First-principles data

| compound | space group | method | μ_orb of Mn (spins ∥ [110]) [μ_B] |
|---|---|---|---|
| tetragonal MoMnIr₂ | P4/mmm, #123 | r2SCAN+SOC | 0.058 |